Computed values

r2SCAN gives ordered ZrZnGa0.5Al0.5 [P-6m2] an ε″ (interband, 0.5 eV) of 16, an ε″ (interband, 0.75 eV) of 18, an ε″ (interband, 1 eV) of 22, an ε″ (interband, 1.25 eV) of 22, an ε″ (interband, 1.5 eV) of 20 and an ε″ (interband, 2 eV) of 19.